DFT results

Q: What does DFT-r2SCAN give for CuBe2GaTe4 (I-42m)?
A: The magnetic moment is 0.00 μB per formula unit.

Task: estimate the DFT-r2SCAN result for CoMnN2 (I-42d).
Answer: magnetic moment per formula unit 0.00 μB

Task: estimate the r2SCAN+rVV10 result for Li2ZnSiTe4 (I-42m).
Answer: net moment 0.00 μB/formula unit

Task: estimate the DFT-r2SCAN result for BaRhPdAs2 (I4/mmm) (remark: the magnetic order is undecided).
Answer: net magnetic moment 0.35 μB per formula unit

Q: What does DFT-HSE06 give for LiYCdAs2 (P3m1)?
A: The net moment is 0.00 μB/formula unit.

Task: estimate the r2SCAN+D3(BJ) result for SbVS4 (C2/m) (remark: other calculations of this phase find no net moment).
Answer: magnetic moment per formula unit 1.75 μB

Task: estimate the DFT-PBE result for Ba2CaCr10Cd (Immm).
Answer: magnetic moment per formula unit 0.00 μB

Q: What does DFT-HSE06 give for TiAgAu (I4mm) (remark: another spin order may be lower)?
A: The total magnetic moment per formula unit is 0.91 μB.

Q: What does WC give for SmPd3B (Pm-3m) (remark: another spin order may be lower)?
A: The magnetic moment is 5.60 μB/formula unit.

Task: estimate the DFT-r2SCAN result for LaFeAl2O6 (Fm-3m) (remark: not the ground state).
Answer: total magnetic moment 5.00 μB per formula unit

Q: What does r2SCAN+U+rVV10 give for K2Co3O6 (P1)?
A: The total spin moment is 0.00 μB per formula unit.

Q: What does r2SCAN+rVV10 give for Ca3InSb3 (Pnma)?
A: The total magnetic moment is 0.00 μB/formula unit.

Q: What does DFT-r2SCAN give for PbFCl-type BaClF?
A: The magnetic moment per formula unit is 0.00 μB.

Q: What does r2SCAN+U give for CrSbO4 (I4_1md)?
A: The total magnetic moment is 0.00 μB/formula unit.

Task: estimate the r2SCAN+rVV10 result for SrBe2N2 (I4/mcm).
Answer: total spin moment 0.00 μB/formula unit

Q: What does DFT-PBE give for Be2Al2O5 (C2/m)?
A: The total spin moment per formula unit is 0.00 μB.

Q: What does TPSS give for FeIn4 (Im-3m) (remark: another spin order may be lower)?
A: The magnetic moment is 1.84 μB per formula unit.

Task: estimate the DFT-r2SCAN result for SrAlSi2 (P-3m1).
Answer: magnetic moment 0.00 μB per formula unit

Q: What does r2SCAN+rVV10 give for LaBiO2Te (I4mm)?
A: The total magnetic moment is 0.00 μB per formula unit.

Task: estimate the DFT-r2SCAN result for L10 CoPt (P4/mmm).
Answer: magnetic moment 2.45 μB/formula unit

Task: estimate the r2SCAN+U+rVV10 result for BiW2O2Cl8 (P-1).
Answer: net moment 0.00 μB per formula unit

Q: What does DFT-r2SCAN give for Ti6Zn7 (R-3m) (remark: the magnetic order is undecided)?
A: The net magnetic moment is 0.00 μB per formula unit.

Task: estimate the DFT-r2SCAN result for GaAl4 (I4/mmm).
Answer: total magnetic moment 0.00 μB/formula unit

Q: What does r2SCAN+rVV10 give for Hg3Ga2S6 (R3)?
A: The net magnetic moment is 0.00 μB/formula unit.

Q: What does r2SCAN+U give for FeOF (P213)?
A: The total magnetic moment is 0.00 μB/formula unit.

Q: What does r2SCAN+rVV10 give for CsNaS (P4/nmm)?
A: The magnetic moment is 0.00 μB per formula unit.

Q: What does DFT-r2SCAN give for Ta6Mo5Fe (Immm) (remark: the magnetic order is undecided)?
A: The magnetic moment is 0.00 μB per formula unit.

Task: estimate the DFT-r2SCAN result for Mg2SeS (Pna21).
Answer: magnetic moment per formula unit 0.00 μB

Q: What does DFT-r2SCAN give for Mn4Ir4P (P4/nmm)?
A: The magnetic moment is 0.00 μB/formula unit.

Q: What does DFT-r2SCAN give for ScMn2Ga5 (P4/mmm) (remark: the magnetic order is undecided)?
A: The magnetic moment is 0.00 μB/formula unit.

Q: What does DFT-r2SCAN give for Li2CaF4 (P4/nmm)?
A: The total magnetic moment is 0.00 μB per formula unit.

Task: estimate the DFT-HSE06 result for BeSi4O9 (P-1).
Answer: magnetic moment 0.00 μB/formula unit